Formula  Method  Unit cell volume [Å³]  Number of formula units Z
anatase titanium dioxide  r²SCAN+rVV10  136.7  4